Simulation summary

Within PBEsol, BaLaFeO4 (I4mm) (remark: doubtful) is found to have a cell volume per atom of 13.9 Å³ per atom.

AgCuHgGeSe4 (I-4) was studied in r2SCAN, where its cell volume per atom equals 24.8 Å³ per atom.